MgZn (Pmma) was studied in r²SCAN, where its ρ$_{calc}$ equals 4.30 g/cc, its energy of cohesion equals 1.67 eV/atom and its density of states at the Fermi level equals 0.267 per eV per atom.
Within r²SCAN, LiBeSb (F-43m) is found to have a ρ$_{calc}$ of 4.50 g/cc, an energy relative to the most stable decomposition products of -9 meV/atom and an energy of cohesion of 2.98 eV/atom.
Within PBE, Li$_{4}$Rh$_{2}$GaPb (I-42d) is found to have a ρ$_{calc}$ of 7.07 g/cc, an energy relative to the most stable decomposition products of 34 meV/atom, an energy of cohesion of 3.32 eV/atom and a density of states at the Fermi level of 0.40 per eV per atom.
Within r²SCAN, α-SrCN$_{2}$ is found to have a ρ$_{calc}$ of 3.18 g/cc, an energy relative to the most stable decomposition products of -416 meV/atom and an energy of cohesion of 5.73 eV/atom.
Within r²SCAN, Na$_{3}$AgCoO$_{4}$ (P1) is found to have a ρ$_{calc}$ of 3.80 g/cc, an energy relative to the most stable decomposition products of 119 meV/atom and an energy of cohesion of 3.64 eV/atom.
spinel MgSc$_{2}$Se$_{4}$ was studied in r²SCAN, where its ρ$_{calc}$ equals 4.09 g/cc, its energy relative to the most stable decomposition products equals -6 meV/atom and its energy of cohesion equals 4.67 eV/atom.
LaAu (Pnma) was studied in PBE, where its ρ$_{calc}$ equals 9.98 g/cc, its energy relative to the most stable decomposition products equals -67 meV/atom, its energy of cohesion equals 4.47 eV/atom and its density of states at the Fermi level equals 0.81 per eV per atom.
Sr$_{12}$Ni$_{2}$Sn$_{5}$ (P-6) was studied in r²SCAN, where its ρ$_{calc}$ equals 4.31 g/cc, its energy of cohesion equals 2.99 eV/atom and its density of states at the Fermi level equals 0.36 per eV per atom.
ScZrCo2 (Fm-3m) was studied in r²SCAN, where its ρ$_{calc}$ equals 6.60 g/cc, its energy relative to the most stable decomposition products equals -8 meV/atom, its energy of cohesion equals 5.14 eV/atom and its density of states at the Fermi level equals 0.41 per eV per atom.
Within r²SCAN, Hf2Mn3Si (P63/mmc) is found to have a ρ$_{calc}$ of 10.11 g/cc, an energy relative to the most stable decomposition products of 49 meV/atom, an energy of cohesion of 4.92 eV/atom and a density of states at the Fermi level of 0.66 per eV per atom.
Within r²SCAN, Rb$_{2}$Sr(O$_{2}$)$_{2}$ (I-42d) is found to have a ρ$_{calc}$ of 4.03 g/cc, an energy relative to the most stable decomposition products of 1 meV/atom and an energy of cohesion of 3.66 eV/atom.
Tl$_{2}$PdSe$_{2}$ (Pbam) was studied in r²SCAN+rVV10, where its ρ$_{calc}$ equals 8.82 g/cc, its energy relative to the most stable decomposition products equals -4 meV/atom, its energy of cohesion equals 3.34 eV/atom and its density of states at the Fermi level equals 0.08 per eV per atom.
Within r²SCAN+rVV10, BSe (P6$_{3}$mc) is found to have a ρ$_{calc}$ of 4.57 g/cc and an energy of cohesion of 4.73 eV/atom.
In the lab, Cu2ZnSiSe4 (orthorhombic wurtz-stannite, Pmn21) shows a density of 5.22 g/cm³ (observed). Cu$_{2}$ZnSiSe$_{4}$ (Pmm2) was studied in r²SCAN+rVV10, where its ρ$_{calc}$ equals 5.30 g/cc, its energy relative to the most stable decomposition products equals 54 meV/atom and its energy of cohesion equals 3.62 eV/atom.
La2Th5O13 (R-3m) was studied in PBE, where its ρ$_{calc}$ equals 8.97 g/cc, its energy relative to the most stable decomposition products equals 8 meV/atom and its energy of cohesion equals 7.78 eV/atom.
MnTiI$_{4}$ (P-3m1) was studied in r²SCAN+U+rVV10, where its ρ$_{calc}$ equals 4.94 g/cc and its energy relative to the most stable decomposition products equals 1 meV/atom.
Within r²SCAN, Y$_{3}$RhAl$_{5}$ (R-3m) is found to have a ρ$_{calc}$ of 4.78 g/cc, an energy relative to the most stable decomposition products of 12 meV/atom, an energy of cohesion of 4.68 eV/atom and a density of states at the Fermi level of 0.53 per eV per atom.
Ac6CoPd2 (P-62m) was studied in PBEsol, where its ρ$_{calc}$ equals 10.09 g/cc and its density of states at the Fermi level equals 0.96 per eV per atom.
Zr3GeO8 (I-42m) was studied in r²SCAN, where its ρ$_{calc}$ equals 5.97 g/cc and its energy of cohesion equals 6.91 eV/atom.
Sr$_{2}$Ni$_{3}$ (P-3m1) was studied in r²SCAN, where its ρ$_{calc}$ equals 4.66 g/cc, its energy of cohesion equals 3.56 eV/atom and its density of states at the Fermi level equals 0.64 per eV per atom.
LuYAg$_{2}$Se$_{4}$ (R-3m) was studied in r²SCAN+rVV10, where its ρ$_{calc}$ equals 7.08 g/cc, its energy relative to the most stable decomposition products equals 34 meV/atom and its energy of cohesion equals 4.62 eV/atom.
Within r²SCAN+rVV10, NaAlSeS (Ima2) is found to have a ρ$_{calc}$ of 3.16 g/cc, an energy relative to the most stable decomposition products of 28 meV/atom and an energy of cohesion of 3.95 eV/atom.
CsRb$_{2}$GaO$_{3}$ (C2/m) was studied in r²SCAN+rVV10, where its ρ$_{calc}$ equals 4.84 g/cc, its energy relative to the most stable decomposition products equals -1 meV/atom and its energy of cohesion equals 3.78 eV/atom.
Within r²SCAN+rVV10, Li$_{2}$Rh$_{4}$Bi$_{3}$ (P6$_{3}$/mcm) is found to have a ρ$_{calc}$ of 11.16 g/cc, an energy of cohesion of 3.99 eV/atom and a density of states at the Fermi level of 0.522 per eV per atom.